First-principles data

r²SCAN+rVV10 run on C5H8S2 (P2_1/c) finished: bulk over shear modulus = 1.67, longitudinal sound speed = 3.91 km/s, transverse sound speed = 2.26 km/s, mean sound speed = 2.51 km/s, Debye temperature = 350 K, minimum lattice thermal conductivity = 1.0 W/(m K)